Calculated properties

crystal  space group  system  theory  calculated band gap in LDA [eV]
Ir10Au22Be15  P2/m  compare: mixture  DFT-LDA  0.00